Q: What does r2SCAN+rVV10 give for BaSrZnS$_3$ (Pnma)?
A: The energy above hull is 8 meV/atom, the cohesive energy is 4.49 eV/atom and the density is 4.31 g/cm³.